DFT results

Within r²SCAN, Y12Cu5Bi in Immm, orthorhombic is found to have an ωp of 1.44 eV, a r.m.s. Fermi speed of 1.55 ×10⁵ m/s, a product of resistivity and mean free path of 41.0 ×10⁻¹⁶ Ω m², a lowest plasma frequency ωp of 1.35 eV, a largest principal value of ωp of 1.53 eV and a resistivity × MFP along the best axis of 38.2 ×10⁻¹⁶ Ω m². Fe3CoNi6 in P21/m was studied in r²SCAN, where its ωp equals 5.53 eV, its r.m.s. Fermi speed equals 4.54 ×10⁵ m/s, its product of resistivity and mean free path equals 12.1 ×10⁻¹⁶ Ω m², its lowest plasma frequency ωp equals 5.44 eV, its largest principal value of ωp equals 5.64 eV and its resistivity × MFP along the best axis equals 10.7 ×10⁻¹⁶ Ω m². La4Mg3 in I4/mmm was studied in r²SCAN, where its ωp equals 4.32 eV, its r.m.s. Fermi speed equals 4.98 ×10⁵ m/s, its product of resistivity and mean free path equals 13.6 ×10⁻¹⁶ Ω m², its lowest plasma frequency ωp equals 3.74 eV, its largest principal value of ωp equals 4.58 eV and its resistivity × MFP along the best axis equals 11.8 ×10⁻¹⁶ Ω m². Ta6Mo5Mn in Immm was studied in r²SCAN, where its ωp equals 4.38 eV, its r.m.s. Fermi speed equals 4.33 ×10⁵ m/s, its product of resistivity and mean free path equals 12.2 ×10⁻¹⁶ Ω m², its lowest plasma frequency ωp equals 3.76 eV, its largest principal value of ωp equals 5.28 eV and its resistivity × MFP along the best axis equals 8.31 ×10⁻¹⁶ Ω m². Within r²SCAN, Zr3Ag2Al7 in R-3m, rhombohedral is found to have an ωp of 2.94 eV, a r.m.s. Fermi speed of 4.35 ×10⁵ m/s, a product of resistivity and mean free path of 27.0 ×10⁻¹⁶ Ω m², a lowest plasma frequency ωp of 2.75 eV, a largest principal value of ωp of 3.03 eV and a resistivity × MFP along the best axis of 24.7 ×10⁻¹⁶ Ω m². Within r²SCAN, Ac2PuN4 in I4/mmm, tetragonal is found to have an ωp of 1.68 eV, a r.m.s. Fermi speed of 2.67 ×10⁵ m/s, a product of resistivity and mean free path of 48.9 ×10⁻¹⁶ Ω m², a lowest plasma frequency ωp of 0.61 eV, a largest principal value of ωp of 2.01 eV and a resistivity × MFP along the best axis of 34.2 ×10⁻¹⁶ Ω m². BaSrCu2Sn4 in Amm2, orthorhombic was studied in r²SCAN, where its ωp equals 4.08 eV, its r.m.s. Fermi speed equals 6.71 ×10⁵ m/s, its product of resistivity and mean free path equals 21.3 ×10⁻¹⁶ Ω m², its lowest plasma frequency ωp equals 2.34 eV, its largest principal value of ωp equals 4.78 eV and its resistivity × MFP along the best axis equals 16.3 ×10⁻¹⁶ Ω m². Within r2SCAN+rVV10, Ca6Sb2PS in P21/c, monoclinic is found to have an ωp of 0.82 eV, a r.m.s. Fermi speed of 2.06 ×10⁵ m/s, a product of resistivity and mean free path of 164 ×10⁻¹⁶ Ω m², a lowest plasma frequency ωp of 0.70 eV, a largest principal value of ωp of 1.00 eV and a resistivity × MFP along the best axis of 120 ×10⁻¹⁶ Ω m².